| Compound | Space group | Method | Result |
|---|---|---|---|
| 3R-copper gallium oxide | - | AFQMC | E_coh 4.597 eV/atom |
| Ba3AgAl | P21/m | r²SCAN | E_coh 2.67 eV/atom; mass density 4.33 g/cc |